Computed values

Within r2SCAN meta-GGA, a neutral O vacancy (VO) in bixbyite In$_2$O$_3$ (#206) (O-rich) is found to have a unrelaxed formation energy of 4.20 eV and a change of net moment of 0.0 μB.
Within r2SCAN meta-GGA, a neutral In vacancy (VIn) in Ca$_2$In (#62) (In-rich) is found to have a unrelaxed formation energy of 1.85 eV.
A neutral Ru vacancy in RuAs (Pnma) (Ru-rich) was studied in r2SCAN meta-GGA, where its unrelaxed formation energy equals 0.63 eV and its change of net moment equals 0.8 μB.
A neutral Pt vacancy (VPt) in Mg$_4$Pt$_{15}$Sb (#123) (1c position, (x, y, z) = (0.5, 0.5, 0), platinum-rich environment) was studied in r2SCAN meta-GGA, where its unrelaxed formation energy equals 0.48 eV and its change of net moment equals 0.0 μB.
Within r2SCAN meta-GGA, a neutral Ge vacancy in MnPdGe (P-62m) (site 1a at 0 0 0, Ge-rich) is found to have a unrelaxed formation energy of 1.18 eV and a change of net moment of 1.5 μB.
Within r2SCAN meta-GGA, a neutral Pt vacancy (VPt) in MgCu2-type BaPt$_2$ (Pt-rich) is found to have a unrelaxed formation energy of 1.75 eV and a change of net moment of 0.0 μB.
A neutral Pd vacancy (VPd) in BaPd (#63) (Pd-rich) was studied in r2SCAN meta-GGA, where its unrelaxed formation energy equals 1.16 eV.
Within r2SCAN meta-GGA, a neutral Mn vacancy (VMn) in Ba$_2$Mn$_3$Sb$_2$O$_2$ (#139) (Wyckoff position 2a at (0, 0, 0), Mn-rich limit) is found to have a unrelaxed formation energy of 2.60 eV and a change of net moment of 6 μB.
Within r2SCAN meta-GGA, a neutral Al vacancy in Zr3Al3C5 (P63/mmc) (site 4f at 1/3 2/3 0.18, Al-rich) is found to have a unrelaxed formation energy of 5.52 eV and a change of net moment of 0.0 μB.
A neutral single vacancy (Vac$_\text{V}$) in V (#229) (V-rich) was studied in r2SCAN meta-GGA, where its unrelaxed formation energy equals 2.82 eV.
A neutral O vacancy (VO) in Sr$_2$Bi$_2$Ti$_2$OF$_2$ (#139) (O-rich) was studied in r2SCAN meta-GGA, where its unrelaxed formation energy equals 6.23 eV and its change of net moment equals 0.1 μB.
A neutral N vacancy (VN) in Ga$_7$BN$_8$ (#8) (Wyckoff position 4b (0.08, 0.28, 0.53), in the N-rich limit) was studied in r2SCAN meta-GGA, where its unrelaxed formation energy equals 4.56 eV and its change of net moment equals 1 μB.
A neutral Zn vacancy in BaY2Zn3 (P4/mmm) (site 2h at 0.5 0.5 0.21, Zn-rich) was studied in r2SCAN meta-GGA, where its unrelaxed formation energy equals 0.97 eV.
A neutral I vacancy (VI) in Cs$_4$ICl$_3$ (#65) (I-rich) was studied in r2SCAN+rVV10, where its unrelaxed formation energy equals 3.66 eV and its change of net moment equals 1 μB.
Within r2SCAN meta-GGA, a neutral Co vacancy (VCo) in CoPt$_5$ (#65) (Co-rich) is found to have a unrelaxed formation energy of 1.20 eV and a change of net moment of -3.9 μB.
A neutral Bi vacancy (VBi) in BiTaO$_4$ (#52) (Bi-rich) was studied in r2SCAN meta-GGA, where its unrelaxed formation energy equals 9.32 eV and its change of net moment equals 1 μB.
A neutral Ta vacancy (VTa) in Ta$_3$Ga$_2$ (#127) (4h position, fractional coordinates 0.18, 0.68, 0.5, under tantalum-rich conditions) was studied in r2SCAN meta-GGA, where its unrelaxed formation energy equals 3.79 eV and its change of net moment equals 0.0 μB.
A neutral Si vacancy (VSi) in Fe$_2$Al$_3$Si (#227) (Si-rich) was studied in r2SCAN meta-GGA, where its unrelaxed formation energy equals 1.97 eV and its change of net moment equals 0.0 μB.
A neutral S vacancy in La2MnZrS6 (P21/c) (site 4e at 0.26 0.69 0.44, S-rich) was studied in r2SCAN meta-GGA, where its unrelaxed formation energy equals 4.37 eV.
Within r2SCAN+rVV10, a neutral Te vacancy (VTe) in FeTaTe$_3$ (#11) (lattice site 2e, (x, y, z) = (0.79, 0.25, 0.0), at the Te-rich chemical potential) is found to have a unrelaxed formation energy of 2.86 eV.
A neutral S vacancy in Ge2SeS (Pmc21) (S-rich) was studied in r2SCAN+rVV10, where its unrelaxed formation energy equals 2.86 eV and its change of net moment equals 0.0 μB.
A neutral Sn vacancy (VSn) in Y$_3$Sn$_4$ (#63) (Wyckoff position 4a at (0, 0, 0), Sn-rich limit) was studied in r2SCAN meta-GGA, where its unrelaxed formation energy equals 1.28 eV.
A neutral Mg vacancy (VMg) in MgZnO$_2$ (#156) (Mg-rich) was studied in r2SCAN meta-GGA, where its unrelaxed formation energy equals 10.07 eV.
Within r2SCAN meta-GGA, a neutral N vacancy (VN) in anti-bixbyite Ca$_3$N$_2$ (Wyckoff position 8a at (0, 0, 0), N-rich limit) is found to have a unrelaxed formation energy of 3.27 eV.